First-principles data

A Nb-on-Hf substitution (site 1 of 3) in Ti2Hf3Se9Te (P3m1) (1-in-9 replacement) was studied in rVV10, where its substitution energy equals 1.78 eV.